DFT results

Formula & Symmetry & System & Method & Result \\
\hline
NASICON-type NaTi$_2$P$_3$O$_{12}$ & - & - & r2SCAN shifted to the HSE06 gap & threshold energy for direct absorption of 1 per micrometer 4.49 eV; computed E$_{onset}$ − E$_g$ 0.22 eV; threshold energy for direct absorption of 10 per micrometer 4.68 eV; linear absorption coefficient (direct transitions, 589 nm) 0.00 per μm; photovoltaic efficiency limit of a 0.5 μm film from direct optical transitions 0.0 % \\
Sc$_4$CN & C2/m & (010) surface, d$_{slab}$ = 4.9 Å & r2SCAN & mean NN distance 2.117 Å; film thickness (nucleus to nucleus) 3.432 Å; minimum interatomic distance 2.024 Å \\
BiYF$_6$ & Fm$\bar{3}$m & - & r2SCAN with spin–orbit coupling & energy separation of the spin-split valence bands 0.00 meV; linear spin-splitting coefficient for holes 0.00 eV Å; energy separation of the spin-split conduction bands 0.00 meV; conduction band spin splitting parameter α$_c$ 0.00 eV Å \\
Ba$_2$B$_4$Se$_{13}$ & P2$_1$/c & substitutional nitrogen impurity at the selenium site (N$_{Se}$), 4e site, x = 0.09, y = 0.12, z = 0.49, in the growth limit that most favours the defect & r2SCAN with HSE06 band edges & defect formation energy of the +1 charge state for E$_F$ at the valence band edge 2.61 eV; defect formation energy of the 0 charge state for E$_F$ at the valence band edge 3.00 eV; defect formation energy of the -1 charge state for E$_F$ at the valence band edge 3.95 eV \\